{"compound": "Cd6SSe5", "space_group": "P3m1", "method": "r2SCAN meta-GGA", "volume of the conventional unit cell [Å³]": 340.0, "number of formula units Z": 1}
{"compound": "Hf2Fe2RhIrAl2", "space_group": "P-4m2", "method": "r2SCAN meta-GGA", "volume of the unit cell [Å³]": 115.4, "number of atoms in the cell": 8}
{"compound": "L10 VRh", "method": "HISS+SOC", "volume of the unit cell [Å³]": 26.17, "number of atoms in the cell": 2, "volume per atom [Å³]": 13.09}
{"compound": "In4Ga2O9", "space_group": "C2/m", "method": "HSE06 hybrid DFT", "volume of the unit cell (Z = 4) [Å³]": 772.8}
{"compound": "Zr4AlGe7", "space_group": "I-4m2, no. 119", "method": "r2SCAN meta-GGA", "unit-cell volume (24 atoms) [Å³]": 435.4}
{"compound": "Al2CrBO6", "space_group": "P21, no. 4", "method": "r2SCAN+U", "volume of the conventional unit cell (Z = 2) [Å³]": 170.8}
{"compound": "CoNi3Ge2Si2", "space_group": "Pm, no. 6", "method": "DFT (PBEsol)", "unit cell volume (8 atoms) [Å³]": 99.15}
{"compound": "Yb6TeO12", "space_group": "R-3", "method": "r2SCAN meta-GGA", "volume of the conventional unit cell (hexagonal axes, 57 atoms) [Å³]": 737.6}